DFT results

| compound | space group | case | method | median mean free path of heat carriers [nm] | median v$_{g}$ (heat carriers) [km/s] | median lifetime of the phonons responsible for heat conduction [ps] |
|---|---|---|---|---|---|---|
| paradamite (AsHO$_{5}$Zn$_{2}$) | - | at 300 K | r²SCAN | 25 | 2.4 | 8.3 |
| AlGa$_{2}$Te$_{3}$ | C2/m | at 300 K | r2SCAN+rVV10 | 60 | 1.5 | 35 |
| GePdSe$_{3}$ | C2/m | at 600 K | r2SCAN+rVV10 | 16 | 2.0 | 6.8 |
| monoclinic niobium ditelluride | C2/m | at 300 K | r2SCAN+rVV10 | 35 | 1.8 | 20 |
| Cd$_{3}$Se$_{4}$TeZn$_{2}$ | Imm2 | at 300 K | r2SCAN+rVV10 | 90 | 1.8 | 52 |
| TiB | Pnma | at 600 K | r²SCAN | 95 | 5.8 | 15 |
| lithium ditungstate | P$\bar{1}$ | at 600 K | r²SCAN | 22 | 2.3 | 8.4 |
| N$_{3}$PSi | Cc | at 600 K | r²SCAN | 110 | 5.7 | 18 |